[HSE06] Ga2AlIn4P7 in Imm2: volume of the unit cell = 652.2 Å³, number of formula units Z = 2
[r2SCAN] orthorhombic Al1 Pd2 Sr1 in Pmmn, orthorhombic: volume of the unit cell = 177.3 Å³, number of formula units Z = 2, volume per atom = 22.17 Å³
[r2SCAN] orthorhombic Ge2 Lu1 Ni1 in Cmcm, orthorhombic: volume of the unit cell (16 atoms) = 270.6 Å³
[PBE] cubic Au3 La3 Sb4 in I4̄3d, cubic: volume of the unit cell = 1074 Å³, number of atoms in the cell = 40
[LDA] hexagonal Mo1 Se8 W3 in P6̄m2, hexagonal: volume of the unit cell = 233.0 Å³, number of atoms in the cell = 12
[PET-OMat-S (machine-learned potential)] hexagonal Li1 Ta1 Y1 in P6₃/mmc, hexagonal: volume of the unit cell (Z = 2) = 125.4 Å³, volume per atom = 20.90 Å³
[HSE06] monoclinic Au4 V1 in C2/m, monoclinic: volume of the unit cell (Z = 2) = 172.3 Å³
[r2SCAN] tetragonal Cu1 In4 Pt1 in P4/mmm, tetragonal: volume of the unit cell = 128.3 Å³, number of atoms in the cell = 6
[PBEsol] tetragonal Al1 Bi1 La1 O6 Sc1 in I4̄, tetragonal: volume of the unit cell (Z = 2) = 235.8 Å³, volume per atom = 11.79 Å³
[SevenNet-l3i5 (machine-learned potential)] trigonal Ba1 F6 V2 in P3̄1m, trigonal (remark: not the ground state): volume of the unit cell = 155.5 Å³, number of formula units Z = 1, volume per atom = 17.28 Å³
[B3LYP] monazite-type SrCrO₄: volume of the unit cell = 359.0 Å³, number of formula units Z = 4
[PBE] orthorhombic Al1 O4 P1 in Amm2, orthorhombic: volume of the unit cell (36 atoms) = 763.6 Å³
[HSE06] orthorhombic Ag2 Ge1 S2 Se1 in Cmc2₁, orthorhombic: volume of the unit cell = 572.6 Å³, number of atoms in the cell = 24
[r2SCAN] orthorhombic Ir1 Rh3 in Pmmm, orthorhombic: volume of the unit cell (Z = 1) = 55.32 Å³
[MACE-MPA-0 (machine-learned potential)] monoclinic Ge1 Sc6 Te5 in C2/m, monoclinic: volume of the unit cell = 603.5 Å³, number of formula units Z = 2, volume per atom = 25.15 Å³
[MACE-MPA-0 (machine-learned potential)] SrHg5P4 in P-3m1: volume of the unit cell = 245.6 Å³, number of atoms in the cell = 10
[SevenNet-0+D3(BJ) (machine-learned potential)] tetragonal Ag3 Cl2 F1 in I4/mmm, tetragonal: volume of the unit cell (12 atoms) = 230.3 Å³
[PBEsol] orthorhombic Ge2 Hf1 O8 Ti1 in Imm2, orthorhombic: volume of the unit cell (24 atoms) = 252.5 Å³, volume per atom = 10.52 Å³
[PBE] orthorhombic Cl2 Hg2 Pb1 Se2 in I2₁2₁2₁, orthorhombic: volume of the unit cell = 979.2 Å³, number of formula units Z = 4, volume per atom = 34.97 Å³
[r2SCAN] orthorhombic Au2 Pt1 Ra2 in Cmcm, orthorhombic: volume of the unit cell = 617.6 Å³, number of atoms in the cell = 20
[PBEsol] hexagonal Hf1 Ni1 P1 in P6̄m2, hexagonal: volume of the unit cell = 42.31 Å³, number of atoms in the cell = 3
[r2SCAN] cubic In1 Ir2 Mg1 in Fm3̄m, cubic: volume of the unit cell (Z = 4) = 251.7 Å³, volume per atom = 15.73 Å³
[PET-MAD-S 1.6 (machine-learned potential)] Zr3VN2 in Amm2: volume of the unit cell (Z = 2) = 175.3 Å³
[PBEsol] Y2AlGaO4S2 in I4mm: volume of the unit cell = 296.3 Å³, number of formula units Z = 2